Crystal; Space group; Method; Polycrystalline P-wave velocity V_P [km s⁻¹]; Polycrystalline transverse sound velocity [km s⁻¹]; Elastic Debye temperature [K]
Be3SeS2; Cmc21, No. 36; r²SCAN, from the elastic constants; 7.58; 4.58; 605